At the r2SCAN meta-GGA level, tetragonal Os2LaSi2 (space group I4/mmm) shows a theoretical density of 10.64 g/cm3, a decomposition energy (negative if stable) of -114 meV/atom, a cohesive energy Ec of 6.66 eV/atom and a DOS at EF of 0.42 per eV per atom.
At the r2SCAN+U level, Tl2NiPtO6 (space group R3) shows a net magnetization of 0.00 μ_B/atom.
According to r2SCAN+D4, trigonal Ga4GeSiS4 (space group P3m1) has a net magnetization of 0.00 μ_B/atom.
At the AM05 level, hexagonal MoNb3N4 (space group P-6m2) shows a ΔHf of -0.98 eV/atom.